YHSe (No. 187), carriers: holes by full matrix elements in PBEsol, on HSE06's bands → hole mobility μh (full matrix elements) 360 cm²/(V s)